DFT results

Ga4O9Sb2 (Pbam) / r²SCAN / hole mass (along b) 1.8 m_e / hole mass (along a) 2.7 m_e / hole mass (along c) 17 m_e
Ag2BaS2SiTe2 (C2) / r²SCAN+rVV10 / hole mass (normal to the ab plane) 0.25 m_e / hole mass (along b) 0.35 m_e / hole mass (along a) 0.77 m_e
Br6Hg3Te2U (C2/m) / r²SCAN+U / hole mass (at 30° from [101]) 2.2 m_e / hole mass (at 16° from [10−1]) 3.9 m_e / hole mass (along b) 6.7 m_e
SSeSi (P21/c) / r²SCAN+rVV10 / hole mass (along b) 2.0 m_e / hole mass (at 34° from the normal to the ab plane) 2.8 m_e / hole mass (at 34° from a) 3.4 m_e
AlOF (Pmmn) / r²SCAN+rVV10 / hole mass (along a) 0.60 m_e / hole mass (along b) 1.5 m_e
B8O (Cm) / r²SCAN / hole mass (at 9° from the normal to the bc plane) 0.38 m_e / hole mass (along b) 0.65 m_e / hole mass (at 9° from c) 0.87 m_e
C12H23PSe (P-1) / r²SCAN+rVV10 / hole mass (along b) 2.4 m_e / hole mass (at 3° from a) 26 m_e
C20H18I2N2O6Pd (P-1) / r²SCAN+rVV10 / hole mass (along a) 1.4 m_e
Cl6K2Th (P21/c) / r²SCAN+rVV10 / hole mass (at 15° from c) 4.0 m_e / hole mass (along b) 18 m_e / hole mass (at 15° from the normal to the bc plane) 37 m_e
aluminum orthophosphate-31 (R-3) / r²SCAN / hole mass (in the ab plane) 27 m_e / hole mass (along c) 10 m_e
Ca10(AsO4)6S (P-3) / r²SCAN / hole mass (in the ab plane) 18 m_e
CaCsS4Ta (P21/m) / r²SCAN+rVV10 / hole mass (along b) 0.56 m_e / hole mass (at 7° from a) 5.6 m_e / hole mass (at 7° from the normal to the ab plane) 21 m_e
LiAgAl2Te4 (I-4) / r²SCAN+rVV10 / hole mass (in the ab plane) 0.82 m_e / hole mass (along c) 0.71 m_e
dehydrated K-natrolite (Al2K2O10Si3) / r²SCAN / hole mass (along c) 2.1 m_e / hole mass (along b) 7.9 m_e / hole mass (along a) 8.7 m_e
BaSiSr (Pnma) / r²SCAN / hole mass (along b) 0.098 m_e / hole mass (along a) 0.96 m_e / hole mass (along c) 1.5 m_e
C8H17NO8 (P-1) / r²SCAN+rVV10 / hole mass (along a) 2.1 m_e / hole mass (at 17° from the normal to the ab plane) 25 m_e
C4K3N4O2Tc (P-1) / r²SCAN / hole mass (at 8° from [110]) 16 m_e / hole mass (at 18° from [101]) 24 m_e
Cs3Mg2PuCl9 (P-3m1) / r²SCAN+rVV10 / hole mass (in the ab plane) 44 m_e
Na4Cd3Se5 (Pnma) / r²SCAN+rVV10 / hole mass (along b) 0.73 m_e / hole mass (along a) 1.5 m_e / hole mass (along c) 3.6 m_e
Bi5Fe2O12 (C2/m) / r²SCAN+U / hole mass (along b) 1.4 m_e / hole mass (at 25° from the normal to the bc plane) 3.4 m_e / hole mass (at 25° from c) 4.7 m_e
BaGdAuS3 (Cmcm) / r²SCAN / hole mass (along a) 0.52 m_e / hole mass (along c) 1.4 m_e / hole mass (along b) 2.4 m_e
tantalum(IV) chloride (C2/m) / r²SCAN+rVV10 / hole mass (along b) 47 m_e
O12P3TaTi (R3c) / r²SCAN / hole mass (in the ab plane) 5.0 m_e / hole mass (along c) 5.3 m_e
ClCs3F2 (P-3m1) / r²SCAN+rVV10 / hole mass (in the ab plane) 7.5 m_e
C6H6ClCuNO3 (P-1) / r²SCAN+rVV10 / hole mass (along a) 1.3 m_e
Ca6Al7O16F (I-42d) / r²SCAN / hole mass (in the ab plane) 8.2 m_e / hole mass (along c) 9.6 m_e
MgFe2O4 (Cmcm) / r²SCAN+U / hole mass (along c) 2.4 m_e / hole mass (along b) 2.9 m_e / hole mass (along a) 4.8 m_e
I6LiRb2V (C2/m) / r²SCAN+U+rVV10 / hole mass (along b) 0.60 m_e / hole mass (along c) 1.1 m_e
B-type terbium pyrosilicate / r²SCAN / hole mass (at 19° from the normal to the ac plane) 8.2 m_e / hole mass (at 18° from a) 14 m_e
CoDy3GaSe7 (P63) / r²SCAN / hole mass (in the ab plane) 2.0 m_e / hole mass (along c) 2.6 m_e
TlGdTe2 (R-3m) / r²SCAN+rVV10 / hole mass (in the ab plane) 0.32 m_e / hole mass (along c) 0.20 m_e
F6NaW (C2/m) / r²SCAN+U / hole mass (along b) 38 m_e / hole mass (at 8° from c) 38 m_e